First-principles data

Nb4AsP3 (Pmm2) by GGA-PBEsol -> unit-cell volume 127.5 Å³, number of atoms in the cell 8
orthorhombic BaSrZrTiO<sub>6</sub> (Pmm2, orthorhombic) by vdW-DF-C09 -> unit-cell volume 133.7 Å³, number of atoms in the cell 10
defect chalcopyrite HgGa2Se4 (I-4) by GGA-PBEsol -> unit-cell volume 354.7 Å³, number of formula units Z 2
monoclinic NaLi<sub>3</sub>PtO<sub>4</sub> (Cm, monoclinic) by r2SCAN+rVV10 -> unit-cell volume (Z = 2) 201.0 Å³, volume per atom 11.17 Å³
orthorhombic Fe<sub>2</sub>CoNi<sub>3</sub> (Cmmm, orthorhombic) by r²SCAN -> unit-cell volume (Z = 2) 132.1 Å³
triclinic MgV<sub>4</sub>O<sub>10</sub> (P-1, triclinic) by r2SCAN+U -> unit-cell volume (30 atoms) 378.9 Å³
ZrTi3Cu2Au6 (I4mm) by r²SCAN -> unit-cell volume 397.3 Å³, number of atoms in the cell 24
T2-MgAl<sub>2</sub>C<sub>2</sub> by r²SCAN -> unit-cell volume (Z = 1) 57.10 Å³